## Ti3Pt (space group Cmcm)
N12 results
unit cell volume: 261.0 Å³
number of formula units Z: 4

## β-Mn$_{2}$V$_{2}$O$_{7}$ (space group C2/m)
vdW-DF results
unit cell volume: 289.6 Å³
number of atoms in the cell: 22

## kieserite-type NiSeO$_{4}$·H$_{2}$O
r2SCAN+U results
unit cell volume: 373.3 Å³
number of formula units Z: 4

## B1 CdSe
SevenNet-l3i5 (machine-learned potential) results
unit cell volume (Z = 4): 190.0 Å³

## hexagonal zirconium indium carbide (Zr$_{4}$InC$_{3}$) (space group P6$_{3}$/mmc)
r²SCAN results
unit cell volume (Z = 2): 252.2 Å³
volume per atom: 15.76 Å³

## cubic Pd-Ag-Zn compound Pd$_{2}$AgZn (space group Fm$\bar{3}$m)
rVV10 results
unit cell volume (16 atoms): 252.0 Å³

## trigonal silver copper fluoride (AgCuF$_{6}$) (space group P312)
r2SCAN+D4 results
unit cell volume (Z = 1): 93.84 Å³

## MnNi (space group Cmmm)
MEAM (force field) results
unit cell volume (Z = 6): 140.3 Å³
volume per atom: 11.69 Å³

## monoclinic lutetium scandium yttrium oxide (LuScY$_{2}$O$_{6}$) (space group Cm)
PBEsol results
unit cell volume (20 atoms): 277.2 Å³

## AuB3As3 (space group Pm)
PBE results
unit cell volume (7 atoms): 130.6 Å³

## Co2Pd2Ni3 (space group Cm)
HSE06 results
remark: doubtful: the cell isn't fully relaxed
unit cell volume (14 atoms): 181.9 Å³
volume per atom: 12.99 Å³

## LiCuInAlTe2S2 (space group P1)
PET-OMAD-S+D3(BJ) (machine-learned potential) results
unit cell volume: 185.4 Å³
number of atoms in the cell: 8

## Ti4ZnRh (space group P4/nmm)
PET-MAD-S 1.6 (machine-learned potential) results
unit cell volume: 188.2 Å³
number of atoms in the cell: 12

## Mn5Si3-type Zr$_{5}$Si$_{3}$ (space group P6$_{3}$/mcm)
rVV10 results
unit cell volume: 312.6 Å³
number of formula units Z: 2

## monoclinic NiSiP$_{2}$ (space group C2)
PBEsol results
unit cell volume (Z = 2): 131.8 Å³

## orthorhombic Cu$_{2}$ZnSnSe$_{2}$S$_{2}$ (space group Fmm2)
r²SCAN results
unit cell volume (32 atoms): 684.5 Å³

## Cs2Zr(BO3)2 (space group R-3m)
r²SCAN results
unit cell volume (hexagonal axes): 526.7 Å³
number of formula units Z: 3
volume per atom: 15.96 Å³

## hexagonal Ti-Pt-Pd-Ga compound Ti$_{2}$PtPdGa$_{2}$ (space group P$\bar{6}$m2)
r2SCAN-L results
unit cell volume: 91.89 Å³
number of atoms in the cell: 6

## NaCl-type YSb
HSE06 results
unit cell volume: 237.3 Å³
number of formula units Z: 4

## monoclinic hafnium chloride (HfCl$_{4}$) (space group P2/c)
r2SCAN+D3(BJ) results
unit cell volume: 268.4 Å³
number of formula units Z: 2
volume per atom: 26.84 Å³

## AgAuGa2Se4 (space group I-4)
PBEsol results
unit cell volume: 387.3 Å³
number of formula units Z: 2

## Ta3Mo2WB6 (space group C2)
HSE06 results
unit cell volume: 256.2 Å³
number of atoms in the cell: 24
volume per atom: 10.67 Å³

## tetragonal barium molybdenum arsenide (BaMo$_{2}$As$_{2}$) (space group I4/mmm)
SevenNet-l3i5 (machine-learned potential) results
unit cell volume (10 atoms): 231.5 Å³

## monoclinic beryllium technetium nitride (Be$_{2}$TcN$_{3}$) (space group Cm)
r²SCAN results
unit cell volume (Z = 4): 213.1 Å³
volume per atom: 8.880 Å³